{"compound": "Y4Mg3Cu", "space_group": "P4/mmm", "method": "r²SCAN", "volume-normalised absorption cross-section of a small spherical particle in water over 400–700 nm [μm²/μm³]": 22, "volume-normalised absorption cross-section of a small spherical particle in water over 700–1350 nm [μm²/μm³]": 7.2}
{"compound": "monoclinic Y4AsS2", "space_group": "No. 12", "method": "r²SCAN", "volume-normalised absorption cross-section of a small spherical particle in water over 400–700 nm [μm²/μm³]": 21, "volume-normalised absorption cross-section of a small spherical particle in water over 700–1350 nm [μm²/μm³]": 9.3}
{"compound": "tetragonal ZnAg4Ca5", "space_group": "No. 123", "method": "r²SCAN", "volume-normalised absorption cross-section of a small spherical particle in water over 400–700 nm [μm²/μm³]": 44, "volume-normalised absorption cross-section of a small spherical particle in water over 700–1350 nm [μm²/μm³]": 6.8}
{"compound": "monoclinic Zn2Pt2Y", "space_group": "No. 11", "method": "r²SCAN", "volume-normalised absorption cross-section of a small spherical particle in water over 400–700 nm [μm²/μm³]": 20, "volume-normalised absorption cross-section of a small spherical particle in water over 700–1350 nm [μm²/μm³]": 5.6}
{"compound": "MgSnP", "space_group": "C2/m", "method": "r2SCAN+rVV10", "volume-normalised absorption cross-section of a small spherical particle in water over 400–700 nm [μm²/μm³]": 6.6, "volume-normalised absorption cross-section of a small spherical particle in water over 700–1350 nm [μm²/μm³]": 3.2}
{"compound": "tetragonal Cu3Mg4", "space_group": "No. 139", "method": "r²SCAN", "volume-normalised absorption cross-section of a small spherical particle in water over 400–700 nm [μm²/μm³]": 13, "volume-normalised absorption cross-section of a small spherical particle in water over 700–1350 nm [μm²/μm³]": 3.1}
{"compound": "tetragonal CuPt2Mn", "space_group": "No. 123", "method": "r²SCAN", "volume-normalised absorption cross-section of a small spherical particle in water over 400–700 nm [μm²/μm³]": 13, "volume-normalised absorption cross-section of a small spherical particle in water over 700–1350 nm [μm²/μm³]": 5.0}
{"compound": "monoclinic Zr2Te3", "space_group": "No. 12", "method": "r2SCAN+rVV10", "volume-normalised absorption cross-section of a small spherical particle in water over 400–700 nm [μm²/μm³]": 16, "volume-normalised absorption cross-section of a small spherical particle in water over 700–1350 nm [μm²/μm³]": 11}
{"compound": "orthorhombic Zn6Au5Pd", "space_group": "No. 71", "method": "r²SCAN", "volume-normalised absorption cross-section of a small spherical particle in water over 400–700 nm [μm²/μm³]": 24, "volume-normalised absorption cross-section of a small spherical particle in water over 700–1350 nm [μm²/μm³]": 0.87}
{"compound": "Mo4Al3", "space_group": "I4/mmm", "method": "r²SCAN", "volume-normalised absorption cross-section of a small spherical particle in water over 400–700 nm [μm²/μm³]": 6.7, "volume-normalised absorption cross-section of a small spherical particle in water over 700–1350 nm [μm²/μm³]": 3.8}
{"compound": "CuCo2Se4", "space_group": "C2/m", "method": "r²SCAN", "volume-normalised absorption cross-section of a small spherical particle in water over 400–700 nm [μm²/μm³]": 19, "volume-normalised absorption cross-section of a small spherical particle in water over 700–1350 nm [μm²/μm³]": 5.6}
{"compound": "rhombohedral Cu2Pt7Sr3", "space_group": "No. 166", "method": "r²SCAN", "volume-normalised absorption cross-section of a small spherical particle in water over 400–700 nm [μm²/μm³]": 18, "volume-normalised absorption cross-section of a small spherical particle in water over 700–1350 nm [μm²/μm³]": 3.7}
{"compound": "tetragonal SnGaV4", "space_group": "No. 123", "method": "r²SCAN", "volume-normalised absorption cross-section of a small spherical particle in water over 400–700 nm [μm²/μm³]": 7.8, "volume-normalised absorption cross-section of a small spherical particle in water over 700–1350 nm [μm²/μm³]": 2.2}
{"compound": "monoclinic AuIr2Y6Te3", "space_group": "No. 12", "method": "r2SCAN+rVV10", "volume-normalised absorption cross-section of a small spherical particle in water over 400–700 nm [μm²/μm³]": 12, "volume-normalised absorption cross-section of a small spherical particle in water over 700–1350 nm [μm²/μm³]": 11}
{"compound": "orthorhombic Zn5Ba", "space_group": "No. 63", "method": "r²SCAN", "volume-normalised absorption cross-section of a small spherical particle in water over 400–700 nm [μm²/μm³]": 13, "volume-normalised absorption cross-section of a small spherical particle in water over 700–1350 nm [μm²/μm³]": 4.8}
{"compound": "colusite Cu13Ge3MoS16", "method": "r²SCAN", "volume-normalised absorption cross-section of a small spherical particle in water over 400–700 nm [μm²/μm³]": 14, "volume-normalised absorption cross-section of a small spherical particle in water over 700–1350 nm [μm²/μm³]": 3.4}
{"compound": "YTi2Al20", "space_group": "Fd-3m", "method": "r²SCAN", "volume-normalised absorption cross-section of a small spherical particle in water over 400–700 nm [μm²/μm³]": 10, "volume-normalised absorption cross-section of a small spherical particle in water over 700–1350 nm [μm²/μm³]": 2.1}
{"compound": "Mg4AgGa", "space_group": "C2/m", "method": "r²SCAN", "volume-normalised absorption cross-section of a small spherical particle in water over 400–700 nm [μm²/μm³]": 7.3, "volume-normalised absorption cross-section of a small spherical particle in water over 700–1350 nm [μm²/μm³]": 2.1}
{"compound": "Mg2PdZn", "space_group": "Cmcm", "method": "r²SCAN", "volume-normalised absorption cross-section of a small spherical particle in water over 400–700 nm [μm²/μm³]": 19, "volume-normalised absorption cross-section of a small spherical particle in water over 700–1350 nm [μm²/μm³]": 3.5}
{"compound": "tetragonal RuNdGe", "space_group": "No. 129", "method": "r²SCAN", "volume-normalised absorption cross-section of a small spherical particle in water over 400–700 nm [μm²/μm³]": 15, "volume-normalised absorption cross-section of a small spherical particle in water over 700–1350 nm [μm²/μm³]": 6.8}
{"compound": "tetragonal Ga5AgY", "space_group": "No. 123", "method": "r²SCAN", "volume-normalised absorption cross-section of a small spherical particle in water over 400–700 nm [μm²/μm³]": 12, "volume-normalised absorption cross-section of a small spherical particle in water over 700–1350 nm [μm²/μm³]": 3.2}
{"compound": "orthorhombic AuY2Ge3", "space_group": "No. 69", "method": "r²SCAN", "volume-normalised absorption cross-section of a small spherical particle in water over 400–700 nm [μm²/μm³]": 15, "volume-normalised absorption cross-section of a small spherical particle in water over 700–1350 nm [μm²/μm³]": 4.6}
{"compound": "cubic AlPd", "space_group": "No. 198", "method": "r²SCAN", "volume-normalised absorption cross-section of a small spherical particle in water over 400–700 nm [μm²/μm³]": 16, "volume-normalised absorption cross-section of a small spherical particle in water over 700–1350 nm [μm²/μm³]": 5.0}
{"compound": "Sr3Cu4Au2", "space_group": "C2/m", "method": "r²SCAN", "volume-normalised absorption cross-section of a small spherical particle in water over 400–700 nm [μm²/μm³]": 24, "volume-normalised absorption cross-section of a small spherical particle in water over 700–1350 nm [μm²/μm³]": 11}
{"compound": "orthorhombic Mo3NbTi2", "space_group": "No. 65", "method": "r²SCAN", "volume-normalised absorption cross-section of a small spherical particle in water over 400–700 nm [μm²/μm³]": 13, "volume-normalised absorption cross-section of a small spherical particle in water over 700–1350 nm [μm²/μm³]": 3.8}
{"compound": "rutile-type IrO2", "method": "r²SCAN", "volume-normalised absorption cross-section of a small spherical particle in water over 400–700 nm [μm²/μm³]": 13, "volume-normalised absorption cross-section of a small spherical particle in water over 700–1350 nm [μm²/μm³]": 21}
{"compound": "SrCaLa2Co", "space_group": "P4/mmm", "method": "r²SCAN", "volume-normalised absorption cross-section of a small spherical particle in water over 400–700 nm [μm²/μm³]": 26, "volume-normalised absorption cross-section of a small spherical particle in water over 700–1350 nm [μm²/μm³]": 6.7}
{"compound": "Ta3V8Pt", "space_group": "R3m", "method": "r²SCAN", "volume-normalised absorption cross-section of a small spherical particle in water over 400–700 nm [μm²/μm³]": 11, "volume-normalised absorption cross-section of a small spherical particle in water over 700–1350 nm [μm²/μm³]": 3.2}
{"compound": "rhombohedral Zn2Cu15La2", "space_group": "No. 166", "method": "r²SCAN", "volume-normalised absorption cross-section of a small spherical particle in water over 400–700 nm [μm²/μm³]": 21, "volume-normalised absorption cross-section of a small spherical particle in water over 700–1350 nm [μm²/μm³]": 2.8}
{"compound": "orthorhombic ZnMg", "space_group": "No. 62", "method": "r²SCAN", "volume-normalised absorption cross-section of a small spherical particle in water over 400–700 nm [μm²/μm³]": 6.1, "volume-normalised absorption cross-section of a small spherical particle in water over 700–1350 nm [μm²/μm³]": 2.7}
{"compound": "tetragonal AuCo2V2", "space_group": "No. 127", "method": "r²SCAN", "volume-normalised absorption cross-section of a small spherical particle in water over 400–700 nm [μm²/μm³]": 7.6, "volume-normalised absorption cross-section of a small spherical particle in water over 700–1350 nm [μm²/μm³]": 3.4}
{"compound": "tetragonal Al3MgLa", "space_group": "No. 119", "method": "r²SCAN", "volume-normalised absorption cross-section of a small spherical particle in water over 400–700 nm [μm²/μm³]": 11, "volume-normalised absorption cross-section of a small spherical particle in water over 700–1350 nm [μm²/μm³]": 4.3}